## triclinic Ag9Ge2O11N [P1]
r2SCAN results
unit cell volume: 331.7 Å³
number of formula units Z: 1

## hexagonal SnZr3 [P6_3/mmc]
HSE06 results
unit cell volume (8 atoms): 177.4 Å³
volume per atom: 22.18 Å³